YbFeIn5 (P4/mmm, no. 123) was studied in v2-sregTM (remark: not the ground state; 4f moments left out), where its net moment equals 0.27 μB per atom.
TaNb2Co8Al (R3m, no. 160) was studied in DFT (PBEsol), where its lattice constant a equals 4.665 Å, its lattice constant c equals 22.87 Å, its density equals 10.00 g/cm³, its mean distance to the nearest neighbour equals 2.441 Å, its shortest distance from Al to its first shell of neighbours equals 2.698 Å and its longest distance from Al to its first shell of neighbours equals 2.840 Å.
Within anisotropic Eliashberg theory in r2SCAN, Zr3NbC (C2/m, no. 12) is found to have a superconducting temperature by anisotropic Eliashberg theory in r2SCAN, with any correction for spin-orbit coupling of 0.7 K.
Hf2ZrN2 (R-3m, no. 166) was studied in Ziman's formula (on r2SCAN's electron-phonon coupling, with PBEsol's spin-orbit correction), where its rise of the phonon-limited resistivity with temperature at 300 K in r2SCAN, with any correction for spin-orbit coupling equals 0.421 % per K.
Within r2SCAN meta-GGA, RbK2LiH4 (Cmcm, no. 63) is found to have a quadrupole coupling size (K) of 1.36 MHz, a highest NQR line (K) of 0.781 MHz, a field gradient Vzz (Li) of -0.129 ×10²¹ V/m², a field gradient's asymmetry (Li) of 0.03, a quadrupole coupling size (Li) of 0.125 MHz and a highest NQR line (Li) of 0.062 MHz.
Within r2SCAN+U, Na2Fe3Cl8 (R-3, no. 148) is found to have a field gradient Vzz (Na) of -0.55 ×10²¹ V/m², a field gradient's asymmetry (Na) of 0.00, a quadrupole coupling size (Na) of 1.38 MHz, a highest NQR line (Na) of 0.689 MHz, a field gradient Vzz (Fe) of 18.7 ×10²¹ V/m² and a field gradient's asymmetry (Fe) of 0.10.
A (10-11) slab of beta-Na2ThF6 (half a plane of F termination above F and NaF) was studied in r2SCAN meta-GGA, where its filled surface states above valence top equals 0.75 eV and its tensile surface stress averaged over directions equals 0.0 N/m.
A Cr_Cu center in CuBS2 (I-42d, no. 122) was studied in r2SCAN with HSE06 band edges, where its emission width at 300 K (electron capture at charge +1) equals 0.21 eV.
Cu2MgSiSe4 (Pmn21, no. 31) was studied in r2SCAN meta-GGA, where its highest phonon frequency equals 436 cm-1, its highest longitudinal phonon frequency at gamma equals 433 cm-1, its mean phonon frequency equals 181 cm-1, its Debye temperature of the mean phonon frequency equals 347 K, its widest phonon gap equals 93 cm-1 and its zero point energy equals 33.7 meV/atom.
Y4ZrTiZn6 (C2/m) was studied in SevenNet-l3i5 (machine-learned potential), where its volume equals 21.0 Å³ per atom.
MgPt5As (P4/mmm) was studied in PBEsol+SOC, where its superconducting temperature at other mu star (0.10) equals 0.00 K and its superconducting temperature at other mu star (0.16) equals 0.00 K.
CrTi3C2N2 (P3m1, no. 156) was studied in HISS+SOC, where its volume equals 9.5 Å³ per atom.
Within r2SCAN meta-GGA, Au5Zn2Al2 (C2/m, no. 12) is found to have a permittivity at 633 nm (ε1) of -16 and a permittivity at 633 nm (ε2) of 19.
Within HSE06 hybrid DFT, BiSc3(BO3)4 (R32, no. 155) is found to have a volume of 11.0 Å³ per atom.
Within HSE06 hybrid DFT, interstitial Co diffusion in 4H-SiC (neutral charge state, unpaired electrons: 1) is found to have a migration barrier (within the (0 0 1) plane) of 1.77 eV.
Within r2SCAN meta-GGA, NbMoCr4 (F-43m) is found to have a unscreened plasma energy of free electrons of 3.68 eV, a lowest plasmon of 10.69 eV, a sunlight absorbed by an opaque piece of 37 %, a daylight through a 10 nm film of 9 % and a mean interband ε2 from 800 to 2500 nm of 45.
LaYMn2Co2P4 (C222, no. 21) was studied in PBEsol+DMFT, where its largest lasting moment of a d shell in the paramagnet equals 0.275 μB, its largest instantaneous moment of a d shell equals 1.894 μB and its mass enhancement of the quasiparticles equals 1.238.
Within r2SCAN+U, Mn2Ti3W(PO4)6 (R3) is found to have an energy above hull of 15 meV/atom and a density of 3.68 g/cm³.
Within r2SCAN+SOC, CaYCuSe2S (Cmcm, no. 63) is found to have a undoped conductivity over relaxation time (600 K) of 1.4e-05 ×10¹⁸ per Ω m s and a undoped conductivity over relaxation time (900 K) of 0.0020 ×10¹⁸ per Ω m s.
Ca5Sb2As2 (Cmce) was studied in r2SCAN+rVV10, where its field gradient Vzz (Sb) equals 45.9 ×10²¹ V/m², its field gradient's asymmetry (Sb) equals 0.08, its quadrupole coupling size (Sb) equals 603 MHz, its highest NQR line (Sb) equals 181 MHz, its field gradient Vzz (As) equals -1.56 ×10²¹ V/m² and its field gradient's asymmetry (As) equals 0.27.
Mg3Al2O6 (R3m) was studied in DFT (PBEsol), where its lowest optical phonon at the zone centre (negative if imaginary) equals 80.51 cm⁻¹, its mean electronic relative permittivity equals 3.195, its long-wavelength refractive index (mean over directions) equals 1.787 and its birefringence (extraordinary less ordinary index) equals -0.022.
Within r2SCAN meta-GGA, TmCoSi2 (Cmcm) is found to have a plasma energy of 4.9 eV, a root mean square Fermi speed of 0.58 ×10⁶ m/s, a states of both spins at Fermi level of 0.41 per eV per atom, an electron phonon coupling lambda of 0.46, a transport electron phonon coupling of 0.46 and a phonon energy below which half of the transport coupling lies of 18 meV.
Within r2SCAN+rVV10, RbPbIrBr6 (P-31c, no. 163) is found to have a band centre from the valence band top (filled shells, Ir 5d) of -2.21 eV, an electrons per atom (filled shells, Br 4p) of 5.4 and a band centre from the valence band top (filled shells, Br 4p) of -2.61 eV.
Within r2SCAN meta-GGA, CePaSe2 (R-3m, no. 166) is found to have a magnetisation of 0.037 T.
Within mBEEF, a (10-10) slab of Nb2W3Mo4 (P-3m1, no. 164) (7.7 Å film) (remark: doubtful: it includes the strain energy of another functional's geometry) is found to have a surface energy of 3.24 J/m².
CsCoRhS3 (P21/m, no. 11) was studied in r2SCAN meta-GGA, where its energy of formation equals -0.79 eV per atom.
BaMg2Ag (R3m, no. 160) was studied in r2SCAN meta-GGA, where its unscreened plasma energy of free electrons equals 4.29 eV, its least unscreened plasma energy over polarisations equals 2.84 eV, its lowest plasmon equals 8.10 eV, its plasmonic quality −ε1/ε2 at 633 nm equals 1.5, its sunlight absorbed by an opaque piece equals 35 % and its daylight through a 10 nm film equals 58 %.
LaPt2CuAl (I-4m2) was studied in r2SCAN meta-GGA, where its volume equals 19.1 Å³ per atom.
A neutral O_i center in CdZnO2 (I-42d, no. 122) (32-atom cell) was studied in r2SCAN meta-GGA, where its largest shift of a host atom equals 0.907 Å.
Within r2SCAN meta-GGA, Ni4N (Pm-3m) (-0.8% biaxial strain in the (001) plane) is found to have a density of 8.301 g/cm³, a mean distance to the nearest neighbour of 1.987 Å, a shortest distance from Ni to its first shell of neighbours of 1.831 Å, a longest distance from Ni to its first shell of neighbours of 2.607 Å and a strain normal to the (001) plane of 0.573 %.
Within r2SCAN meta-GGA, Ba2Ni5Ge4 (C2/m, no. 12) is found to have a states at the Fermi level per eV per atom of its element (Ba 5d) of 0.46, a states at the Fermi level per eV per atom of its element (Ni 3d) of 0.65, a states at the Fermi level per eV per atom of its element (Ge 4s) of 0.040 and a states at the Fermi level per eV per atom of its element (Ge 4p) of 0.46.
Within r2SCAN+rVV10, the (201) surface of CsTaI6 (C2/c) is found to have a surface energy of 0.22 J/m².